monoclinic C₄H₁₀N₂S₄ in P2₁/c, #14 was studied in rVV10, where its unit cell volume equals 494.4 Å³ and its number of formula units Z equals 2. Within PET-OMat-S (machine-learned potential), orthorhombic InAl₃AsBi₃ in Amm2, #38 is found to have a conventional cell volume (Z = 2) of 519.2 Å³ and a volume per atom of 32.45 Å³. hexagonal TaVGaC in P6₃mc, #186 was studied in r2SCAN, where its conventional cell volume equals 104.4 Å³, its number of formula units Z equals 2 and its volume per atom equals 13.05 Å³. Within PET-MAD-S 1.6 (machine-learned potential), orthorhombic Cs₂GeP₂ in Ibam, #72 is found to have a unit-cell volume of 686.4 Å³, a number of atoms in the cell of 20 and a volume per atom of 34.32 Å³. MnPtTe in R3m was studied in SevenNet-0 (machine-learned potential), where its unit cell volume (hexagonal axes, Z = 3) equals 188.0 Å³. Within SCAN+rVV10, monoclinic MgCdV₂O₇ in C2, #5 is found to have a volume of the unit cell (Z = 2) of 282.7 Å³. cubic HfCo₄Ga in F4̄3m, #216 was studied in r2SCAN, where its unit cell volume equals 310.8 Å³, its number of formula units Z equals 4 and its volume per atom equals 12.95 Å³. Within r2SCAN+rVV10, Cs2TeI6 in Fm-3m is found to have a unit-cell volume of 1595 Å³ and a number of formula units Z of 4. cubic Cd₃In in Pm3̄m, #221 was studied in r2SCAN, where its unit cell volume equals 90.92 Å³, its number of formula units Z equals 1 and its volume per atom equals 22.73 Å³. tetragonal Ca₂LiIn₃Al₄ in P4̄m2, #115 was studied in r2SCAN, where its unit cell volume (10 atoms) equals 231.7 Å³ and its volume per atom equals 23.17 Å³. orthorhombic PuI₃ (plutonium triiodide) in Cmcm, #63 was studied in rVV10, where its unit cell volume equals 603.5 Å³, its number of atoms in the cell equals 16 and its volume per atom equals 37.72 Å³. Within r2SCAN+rVV10, triclinic C₂₀H₁₄Co in P1̄, #2 is found to have a volume of the conventional unit cell of 637.7 Å³ and a number of formula units Z of 2.